Simulation summary

r2SCAN+rVV10 run on amorphous tin zinc aluminum oxide (Sn0.5Zn0.34Al0.16O1.58) (remark: a learned potential made the glass) finished: electronic dielectric constant = 4.03, static dielectric constant (electronic + ionic) = 14.9
DFT-r2SCAN run on Hf2ZrTi3N6 (C2/m, No. 12) finished: imaginary dielectric function ε_2 (interband only) at 3 eV = 2.1, imaginary dielectric function ε_2 (interband only) at 5 eV = 4.9
r2SCAN+rVV10 run on Fm-3m ScS(100)/Pnma YScO3(100) interface (remark: this method failed a lab check: work of separation) finished: work of separation = 1.22 J m-2
DFT-r2SCAN run on Ti6Ru5Ga (Immm, No. 71) finished: main component V_zz of the EFG tensor at Ga = 1.03 ×10²¹ V/m², EFG asymmetry (Ga) = 0.31, Ga quadrupolar coupling magnitude = 4.25 MHz, highest pure quadrupole resonance frequency of gallium = 2.16 MHz
r2SCAN with HSE06 band edges run on Cu2InGaO4 (P-3m1), Sn on In's site, in the growth that favours it most finished: formation energy at the VBM for charge state +1 = -0.46 eV, formation energy at the VBM for charge state 0 = 1.32 eV
DFT-HSE06 run on Cu7Ag2 (P-31m, No. 162), +4.5% shear strain between [0001] and [1-100] finished: theoretical energy band gap = 0.0 eV
r2SCAN+D3(BJ)-ATM run on AgGaSe2O8 (C2/m, No. 12), -1% biaxial strain in the (001) plane finished: energy relative to the unstrained structure = 1.226 meV atom⁻¹, mean in-plane stress σ_∥ (positive = tensile) = -1.518 GPa
r2SCAN+rVV10 shifted to the HSE06 gap run on LuAgTe2 (P-3m1) finished: theoretical onset energy in excess of the band gap E_g = 0.76 eV, direct optical absorption onset E_onset at 10 μm⁻¹ = 2.17 eV, α_dir(589 nm) = 8.2 per μm, maximum theoretical PV efficiency for a 0.5-micrometer-thick absorber (direct absorption only) = 12.2 %
HSE06 with spin–orbit coupling run on TlCl2 (I41/a), electrons finished: absolute Seebeck coefficient S(T = 900 K) at doping level N = 1e+18 cm⁻³ = -736 μV/K, absolute Seebeck coefficient S(T = 900 K) at doping level N = 1e+19 cm⁻³ = -537 μV/K, absolute Seebeck coefficient S(T = 900 K) at doping level N = 1e+20 cm⁻³ = -339 μV/K, absolute Seebeck coefficient S(T = 900 K) at doping level N = 1e+21 cm⁻³ = -139 μV/K
r2SCAN+U run on delafossite palladium cobaltate, Co 2p3/2 core level finished: binding energy relative to the Fermi level = 781.34 eV
r2SCAN+rVV10 run on F-43m ZnTe(110)/Fm-3m Na2Se(110) interface, coincidence cell 2 finished: work of separation = 0.312 J m-2, shortest distance across the interface = 2.47 Å, interface dipole (ID) = 1.03 eV
r2SCAN+rVV10 run on MgNb2Ni3 (P4/mmm) finished: N(E) within ~0.2 eV of E_F = 0.680 states/eV per atom
r2SCAN+rVV10 with HSE06 band edges run on Se2S (C2), As on S's site, in the growth that favours it most finished: formation energy at the VBM for charge state +1 = 1.33 eV, formation energy at the VBM for charge state -1 = 1.69 eV
DFT-PBEsol run on CrNi3Al2 (Cmmm, No. 65), spins up-up-down finished: average nearest-neighbor distance = 2.465 Å
r2SCAN+rVV10 run on C10H15Cl (P-1) finished: effective mass of electrons at an angle of 8° to [10−1] = 0.70 mₑ, electron effective mass at 10° from the normal to the ac plane = 0.92 mₑ, effective mass of electrons at an angle of 27° to [1−11] = 1.6 mₑ
DFT-r2SCAN run on NdRu2Ge2 (I4/mmm, No. 139) finished: shear modulus = 70.2 GPa, Young's modulus of elasticity = 180 GPa, Poisson ratio (ν) = 0.28, ρ = 8.93 g/cm3, hydrostatic bulk modulus = 135 GPa, universal anisotropy index A^U = 0.14